Compound & Symmetry & Method & Remark & Formation energy [eV/atom] \\
\hline
SrTi3O4 & P21/m & r2SCAN+U & - & -2.75 \\
Tc2Sc5O12 & No. 12 & DFT (r2SCAN) & - & -3.07 \\
MoSb4O12 & I4/mmm & r2SCAN+U & - & -1.56 \\
ZrTaC2 & No. 12 & LAK & doubtful: it includes the strain energy of another functional's geometry & -0.84 \\
Ag2TiS3 & Cmc21 & DFT (r2SCAN) & - & -0.78 \\
SnMg2S3O & No. 8 & DFT (PBEsol) & - & -1.12 \\
Pu2K3O7 & No. 36 & r2SCAN+U & - & -2.55 \\
SnZrS4 & No. 12 & r2SCAN+rVV10 & - & -1.09 \\